First-principles data

1. Ca3MgZn3 (space group C2/m, monoclinic): r2SCAN meta-GGA unit cell volume (28 atoms) 722.4 Å³, volume per atom 25.80 Å³